When Sc3MoC3 (scandium molybdenum carbide) (space group Cmcm, orthorhombic) is calculated with r²SCAN, the G-modulus is 78.2 GPa, the elastic modulus is 196 GPa, the ν is 0.26, the ρ is 4.51 g/cm3, the bulk modulus is 127 GPa and the universal anisotropy factor A_U is 0.70.
We ran r²SCAN on LuN (space group Fm-3m) and found that its G-modulus is 155 GPa, its elastic modulus is 364 GPa, its ν is 0.17, its ρ is 11.8 g/cm3, its bulk modulus is 186 GPa and its universal anisotropy factor A_U is 0.00. Experiment gives LuN (Fm-3m) a density of 11.59 g/cm³ (NaCl type).
We ran r²SCAN on La2Rh3IrGa4 intermetallic (space group P-4m2, tetragonal) and found that its G-modulus is 50.3 GPa, its elastic modulus is 132 GPa, its ν is 0.31, its ρ is 9.34 g/cm3, its bulk modulus is 113 GPa and its universal anisotropy factor A_U is 0.23.
When Ca2Th4P5 (calcium thorium phosphide) (space group P-3m1, trigonal) is calculated with GGA-PBEsol, the G-modulus is 28 GPa and the elastic modulus is 73 GPa.